We ran r2SCAN+SOC on n-type conduction in barium borophosphate (space group P3_221) and found that its max. power factor/τ (T = 300 K) is 2.9 ×10¹⁰ W/(m K² s), its max. power factor/τ (T = 600 K) is 7.9 ×10¹⁰ W/(m K² s) and its max. power factor/τ (T = 900 K) is 13 ×10¹⁰ W/(m K² s).

We ran HSE06+SOC on n-type conduction in rock salt sodium fluoride (space group Fm-3m) and found that its max. power factor/τ (T = 300 K) is 3.2 ×10¹⁰ W/(m K² s), its max. power factor/τ (T = 600 K) is 8.9 ×10¹⁰ W/(m K² s) and its max. power factor/τ (T = 900 K) is 16 ×10¹⁰ W/(m K² s).

When holes in the valence band of barium perchlorate (space group Fddd) is calculated with r2SCAN+SOC (remark: The holes are so heavy that they may hop rather than move in bands, which the calculation assumes), the max. power factor/τ (T = 300 K) is 12 ×10¹⁰ W/(m K² s), the max. power factor/τ (T = 600 K) is 13 ×10¹⁰ W/(m K² s) and the max. power factor/τ (T = 900 K) is 12 ×10¹⁰ W/(m K² s).

We ran r2SCAN+SOC on n-type conduction in GST-124 (space group R3m) (remark: The undoped crystal's own electrons and holes change the coefficient by 10 μV/K or more up to 10¹⁹ per cm³ at 300 K, up to 10²⁰ at 600 K and up to 10²⁰ at 900 K, and the second set's often at heavier doping and lower temperature too. Those values, of which some even have their sign reversed, hang on the overlap, and on giving electrons and holes the same relaxation time. r2SCAN can close a real gap. HSE06 gives these bands no gap) and found that its maximum power factor divided by relaxation time at 600 K with a Seebeck coefficient magnitude of at least 100 μV/K is 47 ×10¹⁰ W/(m K² s).

When holes in the valence band of LiCa2C3H (space group P4/mbm) is calculated with HSE06+SOC, the max. power factor/τ (T = 300 K) is 3.4 ×10¹⁰ W/(m K² s), the max. power factor/τ (T = 600 K) is 15 ×10¹⁰ W/(m K² s) and the max. power factor/τ (T = 900 K) is 33 ×10¹⁰ W/(m K² s).

When holes in the valence band of PtTaS5 (space group Cmcm) is calculated with r2SCAN+SOC (remark: The undoped crystal's own electrons and holes change the coefficient by 10 μV/K or more up to 10²⁰ per cm³ at 300 K, up to 10²¹ at 600 K and up to 10²¹ at 900 K, and the second set's often at heavier doping and lower temperature too. Those values hang on the overlap, and on giving electrons and holes the same relaxation time. r2SCAN can close a real gap. HSE06 gives these bands no gap), the max. power factor/τ (T = 600 K) is 1.5 ×10¹⁰ W/(m K² s) and the max. power factor/τ (T = 900 K) is 1.2 ×10¹⁰ W/(m K² s).

We ran r2SCAN+SOC on n-type conduction in TRHSe (space group C2/c) and found that its max. power factor/τ (T = 300 K) is 3.1 ×10¹⁰ W/(m K² s), its max. power factor/τ (T = 600 K) is 8.3 ×10¹⁰ W/(m K² s) and its max. power factor/τ (T = 900 K) is 14 ×10¹⁰ W/(m K² s).

When n-type conduction in BaAu2S4O16 (space group C2/m) is calculated with r2SCAN+SOC (remark: The electrons are so heavy that they may hop rather than move in bands, which the calculation assumes), the max. power factor/τ (T = 300 K) is 2.6 ×10¹⁰ W/(m K² s), the max. power factor/τ (T = 600 K) is 2.8 ×10¹⁰ W/(m K² s) and the max. power factor/τ (T = 900 K) is 2.9 ×10¹⁰ W/(m K² s).

We ran HSE06+SOC on holes in the valence band of In6Ca2BaO12 (space group P-6) and found that its max. power factor/τ (T = 300 K) is 15 ×10¹⁰ W/(m K² s), its max. power factor/τ (T = 600 K) is 18 ×10¹⁰ W/(m K² s) and its max. power factor/τ (T = 900 K) is 20 ×10¹⁰ W/(m K² s).

We ran r2SCAN+SOC on holes in the valence band of HgMgSi2As4 (space group I-4) (remark: The undoped crystal's own electrons and holes change the coefficient by 10 μV/K or more up to 10¹⁸ per cm³ at 900 K, and the second set's often at heavier doping and lower temperature too. Those values hang on the gap, and on giving electrons and holes the same relaxation time. r2SCAN usually makes a gap too narrow. HSE06 gives these bands a gap of 1.46 eV) and found that its maximum power factor divided by relaxation time at 300 K with a Seebeck coefficient magnitude of at least 100 μV/K is 21 ×10¹⁰ W/(m K² s).

We ran HSE06+SOC on n-type conduction in Sr3Si2As4 (space group C2/c) and found that its maximum power factor divided by relaxation time at 300 K with a Seebeck coefficient magnitude of at least 100 μV/K is 6.4 ×10¹⁰ W/(m K² s).

When holes in the valence band of Ag2La2O2SeS (space group P4mm) is calculated with r2SCAN+SOC, the max. power factor/τ (T = 300 K) is 7.1 ×10¹⁰ W/(m K² s), the max. power factor/τ (T = 600 K) is 19 ×10¹⁰ W/(m K² s) and the max. power factor/τ (T = 900 K) is 29 ×10¹⁰ W/(m K² s).

When n-type conduction in portlandite calcium dihydroxide is calculated with r2SCAN+SOC, the max. power factor/τ (T = 300 K) is 2.9 ×10¹⁰ W/(m K² s), the max. power factor/τ (T = 600 K) is 8.1 ×10¹⁰ W/(m K² s) and the max. power factor/τ (T = 900 K) is 15 ×10¹⁰ W/(m K² s).

When electrons in GaAl3Sb4 (space group P-43m) is calculated with r2SCAN+SOC (remark: The undoped crystal's own electrons and holes change the coefficient by 10 μV/K or more up to 10¹⁸ per cm³ at 900 K, and the second set's often at heavier doping and lower temperature too. Those values hang on the gap, and on giving electrons and holes the same relaxation time. r2SCAN usually makes a gap too narrow. HSE06 gives these bands a gap of 0.90 eV), the max. power factor/τ (T = 300 K) is 2.2 ×10¹⁰ W/(m K² s), the max. power factor/τ (T = 600 K) is 11 ×10¹⁰ W/(m K² s) and the max. power factor/τ (T = 900 K) is 28 ×10¹⁰ W/(m K² s).

When n-type conduction in CsK2ScP2O8 (space group P-3m1) is calculated with r2SCAN+SOC, the max. power factor/τ (T = 300 K) is 5.1 ×10¹⁰ W/(m K² s), the max. power factor/τ (T = 600 K) is 17 ×10¹⁰ W/(m K² s) and the max. power factor/τ (T = 900 K) is 27 ×10¹⁰ W/(m K² s).

When holes in the valence band of SnIn5Sb3Te (space group P1) is calculated with r2SCAN+SOC (remark: The undoped crystal's own electrons and holes change the coefficient by 10 μV/K or more up to 10¹⁹ per cm³ at 300 K, up to 10¹⁹ at 600 K and up to 10²⁰ at 900 K, and the second set's often at heavier doping and lower temperature too. Those values, of which some even have their sign reversed, hang on the gap, and on giving electrons and holes the same relaxation time. r2SCAN usually makes a gap too narrow. HSE06 gives these bands a gap of 0.12 eV), the max. power factor/τ (T = 300 K) is 4.3 ×10¹⁰ W/(m K² s), the max. power factor/τ (T = 600 K) is 14 ×10¹⁰ W/(m K² s) and the max. power factor/τ (T = 900 K) is 27 ×10¹⁰ W/(m K² s).

We ran HSE06+SOC on electrons in GeSi2S6 (space group C2/c) and found that its maximum power factor divided by relaxation time at 300 K with a Seebeck coefficient magnitude of at least 100 μV/K is 7.2 ×10¹⁰ W/(m K² s).

When holes in the valence band of CdC10N2H8I2 (space group Cmmm) is calculated with HSE06+SOC, the max. power factor/τ (T = 300 K) is 14 ×10¹⁰ W/(m K² s), the max. power factor/τ (T = 600 K) is 20 ×10¹⁰ W/(m K² s) and the max. power factor/τ (T = 900 K) is 23 ×10¹⁰ W/(m K² s).

We ran r2SCAN+SOC on holes in α-Ca(BH4)2 (space group Fddd) and found that its max. power factor/τ (T = 300 K) is 15 ×10¹⁰ W/(m K² s), its max. power factor/τ (T = 600 K) is 33 ×10¹⁰ W/(m K² s) and its max. power factor/τ (T = 900 K) is 41 ×10¹⁰ W/(m K² s).

We ran r2SCAN+SOC on n-type conduction in AuCdCsS2 (space group Cmme) and found that its max. power factor/τ (T = 300 K) is 7.7 ×10¹⁰ W/(m K² s), its max. power factor/τ (T = 600 K) is 22 ×10¹⁰ W/(m K² s) and its max. power factor/τ (T = 900 K) is 36 ×10¹⁰ W/(m K² s).

When holes in the valence band of MoLa3N5 (space group I4/mcm) is calculated with r2SCAN+SOC (remark: The undoped crystal's own electrons and holes change the coefficient by 10 μV/K or more up to 10¹⁹ per cm³ at 900 K, and the second set's often at heavier doping and lower temperature too. Those values hang on the gap, and on giving electrons and holes the same relaxation time. r2SCAN usually makes a gap too narrow. HSE06 gives these bands a gap of 1.48 eV), the max. power factor/τ (T = 300 K) is 26 ×10¹⁰ W/(m K² s), the max. power factor/τ (T = 600 K) is 62 ×10¹⁰ W/(m K² s) and the max. power factor/τ (T = 900 K) is 86 ×10¹⁰ W/(m K² s).

When holes in the valence band of defect chalcopyrite cadmium indium telluride is calculated with HSE06+SOC, the maximum power factor divided by relaxation time at 300 K with a Seebeck coefficient magnitude of at least 100 μV/K is 5.7 ×10¹⁰ W/(m K² s).

When n-type conduction in thorium oxide sulfide (space group P4/nmm) is calculated with r2SCAN+SOC, the max. power factor/τ (T = 300 K) is 3.3 ×10¹⁰ W/(m K² s), the max. power factor/τ (T = 600 K) is 9.0 ×10¹⁰ W/(m K² s) and the max. power factor/τ (T = 900 K) is 16 ×10¹⁰ W/(m K² s).

We ran HSE06+SOC on electrons in BiInSe3 (space group R3m) and found that its max. power factor/τ (T = 600 K) is 19 ×10¹⁰ W/(m K² s) and its max. power factor/τ (T = 900 K) is 37 ×10¹⁰ W/(m K² s).

We ran r2SCAN+SOC on n-type conduction in CdHg2TeSe2 (space group Cmc2_1) (remark: The undoped crystal's own electrons and holes change the coefficient by 10 μV/K or more up to 10¹⁸ per cm³ at 300 K, up to 10¹⁸ at 600 K and up to 10¹⁹ at 900 K, and the second set's often at heavier doping and lower temperature too. Those values hang on the gap, and on giving electrons and holes the same relaxation time. r2SCAN usually makes a gap too narrow. HSE06 gives these bands a gap of 0.29 eV) and found that its max. power factor/τ (T = 300 K) is 0.52 ×10¹⁰ W/(m K² s), its max. power factor/τ (T = 600 K) is 1.8 ×10¹⁰ W/(m K² s) and its max. power factor/τ (T = 900 K) is 3.8 ×10¹⁰ W/(m K² s).

We ran r2SCAN+SOC on n-type conduction in Sr5Ge2N6 (space group C2/c) and found that its max. power factor/τ (T = 300 K) is 2.2 ×10¹⁰ W/(m K² s), its max. power factor/τ (T = 600 K) is 6.1 ×10¹⁰ W/(m K² s) and its max. power factor/τ (T = 900 K) is 10 ×10¹⁰ W/(m K² s).

When holes in Sb2Se2S (space group R-3m) is calculated with r2SCAN+SOC (remark: The undoped crystal's own electrons and holes change the coefficient by 10 μV/K or more up to 10¹⁸ per cm³ at 300 K, up to 10¹⁹ at 600 K and up to 10²⁰ at 900 K, and the second set's often at heavier doping and lower temperature too. Those values hang on the gap, and on giving electrons and holes the same relaxation time. r2SCAN usually makes a gap too narrow. HSE06 gives these bands a gap of 0.18 eV), the max. power factor/τ (T = 300 K) is 22 ×10¹⁰ W/(m K² s) and the max. power factor/τ (T = 600 K) is 51 ×10¹⁰ W/(m K² s).

When holes in the valence band of wurtz-kesterite ZnAg2SiS4 is calculated with HSE06+SOC, the maximum power factor divided by relaxation time at 300 K with a Seebeck coefficient magnitude of at least 100 μV/K is 8.7 ×10¹⁰ W/(m K² s).

We ran r2SCAN+SOC on holes in the valence band of BaTe3O8 (space group C2/c) and found that its max. power factor/τ (T = 300 K) is 9.4 ×10¹⁰ W/(m K² s), its max. power factor/τ (T = 600 K) is 13 ×10¹⁰ W/(m K² s) and its max. power factor/τ (T = 900 K) is 14 ×10¹⁰ W/(m K² s).

When holes in the valence band of SnBi3Ag3Se8 (space group R-3m) is calculated with HSE06+SOC, the maximum power factor divided by relaxation time at 300 K with a Seebeck coefficient magnitude of at least 100 μV/K is 17 ×10¹⁰ W/(m K² s).

We ran HSE06+SOC on n-type conduction in CaBa2SeO6 (space group Fm-3m) and found that its max. power factor/τ (T = 300 K) is 4.7 ×10¹⁰ W/(m K² s), its max. power factor/τ (T = 600 K) is 14 ×10¹⁰ W/(m K² s) and its max. power factor/τ (T = 900 K) is 25 ×10¹⁰ W/(m K² s).

When n-type conduction in 4H-stannic sulfide is calculated with r2SCAN+SOC, the maximum power factor divided by relaxation time at 600 K with a Seebeck coefficient magnitude of at least 100 μV/K is 28 ×10¹⁰ W/(m K² s).